Computed values

Compound & Space group & Theory & Remark & Result \\
\hline
delafossite CuO$_{2}$Sc & No. 166 & r²SCAN-L & - & unit cell volume (hexagonal axes) 153.7 Å³; number of formula units Z 3 \\
trigonal CoO$_{6}$PdSr & No. 149 & PET-OMat-S (machine-learned potential) & - & cell volume V (Z = 1) 120.6 Å³; volume per atom 13.40 Å³ \\
trigonal ordered Mg$_{0.5}$Zn$_{0.5}$Se & No. 156 & DFT (PBE) & - & volume of the conventional unit cell (12 atoms) 303.1 Å³; volume per atom 25.26 Å³ \\
monoclinic CaO$_{2}$ (calcium peroxide) & No. 14 & r2SCAN meta-GGA & - & conventional cell volume 149.6 Å³; number of atoms in the cell 12 \\
triclinic HfInNb$_{3}$Pd & No. 1 & HSE12s & - & unit cell volume 220.1 Å³; number of atoms in the cell 12 \\
trigonal CuSe$_{2}$Ti & No. 156 & r²SCAN+rVV10 & - & volume of the conventional unit cell 77.48 Å³; number of atoms in the cell 4 \\
tetragonal Al$_{10}$GeMgN$_{12}$ & No. 111 & HSE06 hybrid DFT & - & volume of the unit cell 254.2 Å³; number of atoms in the cell 24 \\
monoclinic Na$_{2}$O$_{7}$P$_{2}$Pd & No. 15 & r²SCAN+rVV10 & - & unit cell volume 605.3 Å³; number of formula units Z 4 \\
rhombohedral Br$_{3}$CNSi & No. 160 & r²SCAN+D4 & - & volume of the unit cell (hexagonal axes) 567.4 Å³; number of atoms in the cell 18; volume per atom 31.52 Å³ \\
monoclinic F$_{4}$GaSn & No. 12 & r2SCAN meta-GGA & - & cell volume (Z = 4) 382.3 Å³ \\
tetragonal CSe$_{2}$ (carbon diselenide) & No. 136 & rev-vdW-DF2 & doubtful: it relaxed to a cell whose proportions differ from the given one's by over 8% & cell volume (Z = 2) 185.5 Å³ \\
MgInGaTe4 & I-4 & r2SCAN meta-GGA & - & cell volume 478.4 Å³; number of formula units Z 2 \\